Calculated properties

Formula	Symmetry	Case	expt.	Functional	Remark	Surface energy [J/m²]
InGa2Sb3	C2221	(110) surface, 12.0 Å film	-	PBEsol+D3(BJ)	doubtful: it includes the strain energy of another functional's geometry	0.9
β-Si3N4	#176	(21-30) face	Si3N4 (phase not stated): mean surface energy = 1.8 J/m² (clean powder surface)	r²SCAN	-	2.4